r²SCAN+D3(BJ) predicts that trigonal BeCdSSe (P3m1) has a wavenumber of the lowest-lying optical phonon at the Brillouin zone centre (negative if imaginary) of 26.78 cm^-1, a mean high-frequency relative permittivity of 5.582, a directionally averaged long-wavelength refractive index of 2.363 and a refractive index difference ne − no of 0.122.